Simulation summary

MACE-MPA-0 (machine-learned potential) predicts that beta-silicon nitride has a volume of the unit cell of 148.2 Å³ and a number of formula units Z of 2.
DFT (LDA) gives LaYGeI2 (R3m) a volume of the unit cell (hexagonal axes, 15 atoms) of 493.5 Å³.
SevenNet-l3i5 (machine-learned potential) predicts that Sr4ZnCuO6 (C2/m) has a volume of the unit cell of 362.6 Å³ and a number of atoms in the cell of 24.
GAM gives Zr2Rh2SbAs (P-4m2) a volume of the unit cell of 120.7 Å³ and a number of atoms in the cell of 6.
DFT (LDA) gives ZrTaSi (P-62m) a volume of the unit cell (Z = 3) of 155.4 Å³.
DFT (r2SCAN) gives yttrium fluoride (I-4) a volume of the unit cell of 389.1 Å³ and a number of atoms in the cell of 32.
hybrid DFT (HSE06) gives P3Cl14Br (I4/m) a volume of the unit cell (36 atoms) of 1026 Å³.
DFT (r2SCAN) predicts that La2Pd6As (R-3m) has a volume of the unit cell (hexagonal axes, 27 atoms) of 515.7 Å³ and a volume per atom of 19.10 Å³.
DFT (LDA) predicts that Ga4As2BiP (I-4) has a volume of the unit cell (Z = 2) of 376.1 Å³ and a volume per atom of 23.50 Å³.
DFT-PBEsol predicts that TiGaSi (Cmcm) has a volume of the unit cell of 176.2 Å³ and a number of atoms in the cell of 12.
DFT (r2SCAN) predicts that Cu2O (Pn-3m) has a volume of the unit cell of 76.53 Å³ and a number of atoms in the cell of 6.
PET-OMat-S (machine-learned potential) predicts that V5Ge (Cmmm) has a volume of the unit cell (12 atoms) of 162.6 Å³ and a volume per atom of 13.55 Å³.
SevenNet-l3i5 (machine-learned potential) predicts that NbNi2Si2 (I4/mmm) has a volume of the unit cell of 130.9 Å³, a number of atoms in the cell of 10 and a volume per atom of 13.09 Å³.
DFT-PBEsol gives GaHf3N2 (P63/mmc) a volume of the unit cell (12 atoms) of 166.2 Å³.
DFT (r2SCAN) gives Y2Ir3Ga (P63/mmc) a volume of the unit cell of 213.8 Å³, a number of atoms in the cell of 12 and a volume per atom of 17.82 Å³.
N12 predicts that Sr2SeTe (P4/mmm) has a volume of the unit cell (4 atoms) of 133.7 Å³.
DFT-PBEsol gives rutile titanium dioxide a volume of the unit cell of 61.95 Å³, a number of formula units Z of 2 and a volume per atom of 10.33 Å³.
DFT (r2SCAN) predicts that Sr2CePtO6 (C2/m) has a volume of the unit cell of 283.0 Å³, a number of atoms in the cell of 20 and a volume per atom of 14.15 Å³.
DFT (r2SCAN) predicts that Ac2Hf3O9 (C2/m) has a volume of the unit cell (56 atoms) of 836.6 Å³.
DFT-PBE predicts that In2PAs (P-4m2) has a volume of the unit cell of 112.0 Å³ and a number of formula units Z of 1.
SOGGA gives ZnIn2GeN4 (I-42m) a volume of the unit cell of 211.6 Å³ and a number of atoms in the cell of 16.
DFT (LDA) predicts that CrMo3N2 (C2/m) has a volume of the unit cell of 265.2 Å³ and a number of atoms in the cell of 24.
hybrid DFT (HSE06) gives NaAlHfO4 (Pnma) a volume of the unit cell of 332.6 Å³, a number of atoms in the cell of 28 and a volume per atom of 11.88 Å³.
DFT (r2SCAN) predicts that LaAg3Ga2 (Cmmm) has a volume of the unit cell of 241.1 Å³ and a number of formula units Z of 2.